| formula | symmetry | functional | result |
|---|---|---|---|
| BiSrBa3O6 | R-3, No. 148 | r²SCAN | electron Frohlich coupling 3.55; electron polaron binding 179 meV; electron polaron mass 2.6 m_e; hole Frohlich coupling 6.42; mean longitudinal polar phonon 48 meV |
| α-quartz GeO2 | P3121, No. 152 | r²SCAN | electron Frohlich coupling 1.58; electron polaron binding 114 meV; electron polaron mass 0.56 m_e; mean longitudinal polar phonon 71 meV |
| SrCa2WN4 | Pbca | r²SCAN | electron Frohlich coupling 2.92; electron polaron binding 142 meV; mean longitudinal polar phonon 47 meV |
| MoTe2O7 | P21/c, No. 14 | r²SCAN | electron Frohlich coupling 4.79; electron polaron binding 299 meV; mean longitudinal polar phonon 58 meV |
| α-YSF | P4/nmm | r²SCAN | electron Frohlich coupling 1.42; electron polaron binding 67 meV; electron polaron mass 0.54 m_e; hole Frohlich coupling 1.95; hole polaron binding 94 meV; hole polaron mass 1.1 m_e |
| Hf7Ba2O16 | R-3, No. 148 | r²SCAN | electron Frohlich coupling 3.47; electron polaron binding 272 meV; hole Frohlich coupling 4.69; hole polaron binding 374 meV; mean longitudinal polar phonon 74 meV |
| In2BaO4 | P21/c, No. 14 | r²SCAN | electron Frohlich coupling 1.71; electron polaron binding 84 meV; electron polaron mass 0.39 m_e; mean longitudinal polar phonon 48 meV |
| MgCa4Te5 | R-3m, No. 166 | r2SCAN+rVV10 and r2SCAN | electron Frohlich coupling 1.20; electron polaron binding 35 meV; electron polaron mass 0.50 m_e; hole Frohlich coupling 1.28; hole polaron binding 37 meV; hole polaron mass 0.61 m_e |
| SrGeP2O8 | C2/c, No. 15 | r²SCAN | electron Frohlich coupling 2.97; electron polaron binding 191 meV; electron polaron mass 1.2 m_e; hole Frohlich coupling 5.65; mean longitudinal polar phonon 62 meV |
| La4N2Se3 | C2/c, No. 15 | r2SCAN+rVV10 and r2SCAN | electron Frohlich coupling 1.90; electron polaron binding 75 meV; electron polaron mass 1.5 m_e; mean longitudinal polar phonon 38 meV |
| Zn2MgO3 | Imm2, No. 44 | r²SCAN | electron Frohlich coupling 0.988; electron polaron binding 74 meV; electron polaron mass 0.32 m_e; hole Frohlich coupling 2.61; hole polaron binding 201 meV; hole polaron mass 3.6 m_e |
| ZnGeF6 | R-3, No. 148 | r²SCAN | electron Frohlich coupling 3.41; electron polaron binding 187 meV; electron polaron mass 1.1 m_e; mean longitudinal polar phonon 52 meV |
| Ba7In2Se6F8 | C2/m | r²SCAN | electron Frohlich coupling 2.63; electron polaron binding 66 meV; electron polaron mass 0.74 m_e; hole Frohlich coupling 5.11; hole polaron binding 134 meV; mean longitudinal polar phonon 24 meV |
| ZnSe | R3m, No. 160 | r²SCAN | electron Frohlich coupling 0.379; electron polaron binding 12 meV; electron polaron mass 0.14 m_e; hole Frohlich coupling 0.858; hole polaron binding 27 meV; hole polaron mass 0.92 m_e |
| hexagonal MgRbF3 | P63/mmc, No. 194 | r²SCAN | electron Frohlich coupling 3.71; electron polaron binding 183 meV; electron polaron mass 1.1 m_e; mean longitudinal polar phonon 47 meV |
| TlF | Pbcm | r2SCAN+rVV10 and r2SCAN | electron Frohlich coupling 2.25; electron polaron binding 72 meV; electron polaron mass 0.59 m_e; hole Frohlich coupling 5.90; mean longitudinal polar phonon 31 meV |
| KCa4B3O9 | Ama2, No. 40 | r²SCAN | electron Frohlich coupling 3.40; electron polaron binding 182 meV; electron polaron mass 1.2 m_e; mean longitudinal polar phonon 51 meV |
| C5H11KO8S | P21, No. 4 | r2SCAN+rVV10 and r2SCAN | electron Frohlich coupling 3.79; electron polaron binding 167 meV; electron polaron mass 2.7 m_e; hole Frohlich coupling 10.8; mean longitudinal polar phonon 42 meV |